[rVV10] Ta2NbMoS8 (space group Pmm2): lowest Γ-point phonon frequency excluding acoustic modes (imaginary reported as negative) = 20.09 cm^-1
[r2SCAN] MgCd2WO6 (space group R3), at p = 10 GPa: lowest Γ-point phonon frequency excluding acoustic modes (imaginary reported as negative) = 37.89 cm^-1, direction-averaged optical dielectric constant = 4.955, polarization-averaged long-wavelength refractive index = 2.226, ne − no = -0.038
[SevenNet-0+D3(BJ) (machine-learned potential)] Hg2SiS4 (space group I-42m): lowest Γ-point phonon frequency excluding acoustic modes (imaginary reported as negative) = 34.72 cm^-1
[HSE06] CaHfSb2 (space group R3m): lowest Γ-point phonon frequency excluding acoustic modes (imaginary reported as negative) = 101.0 cm^-1
[PET-OMat-S (machine-learned potential)] WZrC2 (space group P-6): lowest Γ-point phonon frequency excluding acoustic modes (imaginary reported as negative) = 117.5 cm^-1
[rVV10] Zr2SnS6 (space group C2/m), constrained to the Zr2TiS6 lattice: lowest Γ-point phonon frequency excluding acoustic modes (imaginary reported as negative) = 50.17 cm^-1
[SevenNet-0 (machine-learned potential)] Cu2InGaSe4 (space group I-4), under uniaxial strain of +2% in the [110] direction: lowest Γ-point phonon frequency excluding acoustic modes (imaginary reported as negative) = 48.34 cm^-1
[PBEsol] spinel magnesium indium oxide: lowest Γ-point phonon frequency excluding acoustic modes (imaginary reported as negative) = 82.52 cm^-1, average κL at 300 K = 22.48 W m⁻¹ K⁻¹, κl,avg (300 K, no isotope scattering) = 22.56 W m⁻¹ K⁻¹
[r2SCAN] Y2LuFeO (space group P4/mmm), at p = 15 GPa: lowest Γ-point phonon frequency excluding acoustic modes (imaginary reported as negative) = 87.94 cm^-1
[r2SCAN] Cs2SeI4 (space group I4/mmm), +1.5% biaxial strain in the (001) plane: lowest Γ-point phonon frequency excluding acoustic modes (imaginary reported as negative) = 16.52 cm^-1, direction-averaged optical dielectric constant = 3.472, polarization-averaged long-wavelength refractive index = 1.863
[HSE06] Ag4Au2TaNbS8 (space group P-4m2): lowest Γ-point phonon frequency excluding acoustic modes (imaginary reported as negative) = 22.99 cm^-1
[SevenNet-0 (machine-learned potential)] LiSrCuF6 (space group P312), +1.5% uniaxial strain along [1-100]: lowest Γ-point phonon frequency excluding acoustic modes (imaginary reported as negative) = 81.58 cm^-1
[PET-OMAD-S (machine-learned potential)] CuAu2In (space group P4/mmm): lowest Γ-point phonon frequency excluding acoustic modes (imaginary reported as negative) = 37.91 cm^-1
[N12] B2NP (space group P3m1), +2% biaxial strain in the (10-10) plane: lowest Γ-point phonon frequency excluding acoustic modes (imaginary reported as negative) = 288.3 cm^-1
[MACE-MPA-0+D3(BJ) (machine-learned potential)] Cu3AgCl4 (space group I-42m), +0.8% (001) biaxial strain: lowest Γ-point phonon frequency excluding acoustic modes (imaginary reported as negative) = 19.05 cm^-1
[r2SCAN] Sr2CaPbS4 (space group P2/m): lowest Γ-point phonon frequency excluding acoustic modes (imaginary reported as negative) = 55.26 cm^-1, direction-averaged optical dielectric constant = 5.403, polarization-averaged long-wavelength refractive index = 2.324